{"compound": "TiVCo", "space_group": "P4/nmm", "method": "DFT-r2SCAN", "volume of the conventional unit cell [Å³]": 81.06, "number of formula units Z": 2}
{"compound": "trigonal ordered AuIn0.5Al0.5O2", "space_group": "No. 164", "method": "DFT-r2SCAN", "volume of the unit cell [Å³]": 102.9, "number of atoms in the cell": 8}
{"compound": "monoclinic hafnium niobium oxide (HfNbO4)", "space_group": "No. 11", "method": "SevenNet-l3i5 (machine-learned potential)", "remark": "doubtful: it relaxed to a cell whose proportions differ from the given one's by over 8%", "unit cell volume [Å³]": 137.4, "number of atoms in the cell": 12}
{"compound": "ThNiPb", "space_group": "F-43m", "method": "SevenNet-l3i5 (machine-learned potential)", "volume of the conventional unit cell [Å³]": 293.4, "number of atoms in the cell": 12}
{"compound": "monoclinic ordered In1.75Ga0.25AsBi", "space_group": "No. 6", "method": "DFT-r2SCAN", "conventional cell volume [Å³]": 520.3, "number of atoms in the cell": 16}
{"compound": "triclinic germanium(II) sulfide (GeS)", "space_group": "No. 1", "method": "r²SCAN+D4", "volume of the unit cell (8 atoms) [Å³]": 173.6}
{"compound": "thortveitite-type cadmium diarsenate", "method": "DFT-r2SCAN", "unit cell volume [Å³]": 302.7, "number of atoms in the cell": 22, "volume per atom [Å³]": 13.76}
{"compound": "BaCrO3", "space_group": "P-3m1", "method": "PBE+U", "unit cell volume (Z = 6) [Å³]": 391.8}
{"compound": "orthorhombic GaIn5P3Sb3", "space_group": "No. 25", "method": "DFT-PBEsol", "cell volume [Å³]": 345.2, "number of formula units Z": 1}
{"compound": "tetragonal magnesium cadmium mercury sulfide (MgCdHg2S4)", "space_group": "No. 121", "method": "DFT (LDA)", "unit cell volume [Å³]": 384.9, "number of formula units Z": 2}
{"compound": "orthorhombic Li7V2O2Cl9", "space_group": "No. 71", "method": "r²SCAN+U+rVV10", "volume of the unit cell (Z = 2) [Å³]": 659.2, "volume per atom [Å³]": 16.48}
{"compound": "rhombohedral Cs2FBr", "space_group": "No. 166", "method": "DFT-PBE", "cell volume V (hexagonal axes, Z = 3) [Å³]": 457.0}